Calculated properties

r2SCAN+U run on Ba3CoNb2O9 (P-3m1), at 300 K finished: phonon thermal conductivity in the a direction inside one 100 nm grain = 3.7 W/m-K, lattice thermal conductivity κ_L of an individual 100 nm crystallite along the b axis = 3.7 W/m-K, intragrain lattice thermal conductivity along c for a grain size of 100 nm = 3.0 W/m-K
r2SCAN+U run on Mn3SiO4F2 (Pnma, no. 62), at 300 K finished: phonon thermal conductivity in the a direction inside one 100 nm grain = 2.1 W/m-K, lattice thermal conductivity κ_L of an individual 100 nm crystallite along the b axis = 2.5 W/m-K, intragrain lattice thermal conductivity along c for a grain size of 100 nm = 2.8 W/m-K
r2SCAN+rVV10 run on ordered AlSb0.5P0.5 (I-42d, no. 122), at 300 K finished: phonon thermal conductivity in the a direction inside one 100 nm grain = 8.6 W/m-K, lattice thermal conductivity κ_L of an individual 100 nm crystallite along the b axis = 8.6 W/m-K, intragrain lattice thermal conductivity along c for a grain size of 100 nm = 7.6 W/m-K
DFT (r2SCAN) run on Ho2SiO4S (Pbcm, no. 57), at 300 K finished: phonon thermal conductivity in the a direction inside one 100 nm grain = 2.1 W/m-K, lattice thermal conductivity κ_L of an individual 100 nm crystallite along the b axis = 3.8 W/m-K, intragrain lattice thermal conductivity along c for a grain size of 100 nm = 2.1 W/m-K
DFT (r2SCAN) run on GaIr2Ta2Sb (I-42d, no. 122), at 300 K finished: phonon thermal conductivity in the a direction inside one 100 nm grain = 11 W/m-K, lattice thermal conductivity κ_L of an individual 100 nm crystallite along the b axis = 11 W/m-K, intragrain lattice thermal conductivity along c for a grain size of 100 nm = 9.2 W/m-K
r2SCAN+rVV10 run on BeCu2GeTe4 (I-4, no. 82), at 600 K finished: phonon thermal conductivity in the a direction inside one 100 nm grain = 3.1 W/m-K, lattice thermal conductivity κ_L of an individual 100 nm crystallite along the b axis = 3.1 W/m-K, intragrain lattice thermal conductivity along c for a grain size of 100 nm = 2.5 W/m-K
r2SCAN+rVV10 run on SnTeSe4 (C2/m, no. 12), at 600 K finished: phonon thermal conductivity in the a direction inside one 100 nm grain = 0.44 W/m-K, lattice thermal conductivity κ_L of an individual 100 nm crystallite along the b axis = 2.2 W/m-K, intragrain lattice thermal conductivity along c for a grain size of 100 nm = 2.0 W/m-K
DFT (r2SCAN) run on ZrSmF7 (P21/c, no. 14), at 300 K finished: phonon thermal conductivity in the a direction inside one 100 nm grain = 1.4 W/m-K, lattice thermal conductivity κ_L of an individual 100 nm crystallite along the b axis = 1.5 W/m-K, intragrain lattice thermal conductivity along c for a grain size of 100 nm = 1.5 W/m-K
DFT (r2SCAN) run on ordered Sn0.5Ge0.5O2 (Cmmm, no. 65), at 600 K finished: phonon thermal conductivity in the a direction inside one 100 nm grain = 10 W/m-K, lattice thermal conductivity κ_L of an individual 100 nm crystallite along the b axis = 8.2 W/m-K, intragrain lattice thermal conductivity along c for a grain size of 100 nm = 13 W/m-K
r2SCAN+U run on FeCd2GeO4 (P1, no. 1), at 300 K finished: phonon thermal conductivity in the a direction inside one 100 nm grain = 1.2 W/m-K, lattice thermal conductivity κ_L of an individual 100 nm crystallite along the b axis = 1.1 W/m-K, intragrain lattice thermal conductivity along c for a grain size of 100 nm = 1.1 W/m-K
r2SCAN+rVV10 run on VOF3 (Pc), at 300 K finished: phonon thermal conductivity in the a direction inside one 100 nm grain = 1.1 W/m-K, lattice thermal conductivity κ_L of an individual 100 nm crystallite along the b axis = 1.5 W/m-K, intragrain lattice thermal conductivity along c for a grain size of 100 nm = 2.1 W/m-K
DFT (r2SCAN) run on double perovskite OsScCa2O6, at 300 K finished: phonon thermal conductivity in the a direction inside one 100 nm grain = 4.3 W/m-K, lattice thermal conductivity κ_L of an individual 100 nm crystallite along the b axis = 4.4 W/m-K, intragrain lattice thermal conductivity along c for a grain size of 100 nm = 4.6 W/m-K